Task: estimate the PET-OMat-S (machine-learned potential) result for Al₄PtRh₃ in Pmmm.
Answer: unit cell volume 110.7 Å³ and number of atoms in the cell 8

Q: What does DFT-PBE give for In in R3̄m?
A: The cell volume (hexagonal axes) is 83.41 Å³ and the number of atoms in the cell is 3.

Task: estimate the PET-OMAD-S (machine-learned potential) result for InAg₃Sb₂ in Cmcm.
Answer: unit cell volume (24 atoms) 543.8 Å³ and volume per atom 22.66 Å³

Q: What does EAM (force field) give for CoFe₂ in Fmmm?
A: The volume of the conventional unit cell (Z = 4) is 137.7 Å³ and the volume per atom is 11.47 Å³.

Q: What does r2SCAN+rVV10 give for PaBi₃Tl₃S₈ in R3̄m?
A: The cell volume (hexagonal axes, 45 atoms) is 1279 Å³.

Q: What does CHGNet 0.3.0 (machine-learned potential) give for alpha-quartz GeO2 in P3221?
A: The conventional cell volume (9 atoms) is 129.8 Å³.

Task: estimate the rSCAN result for tetragonal BaC₂ in I4/mmm.
Answer: unit cell volume 139.1 Å³, number of formula units Z 2 and volume per atom 23.18 Å³

Task: estimate the r2SCAN+rVV10 result for CoIrW₂ in Pmmm.
Answer: cell volume V (4 atoms) 55.44 Å³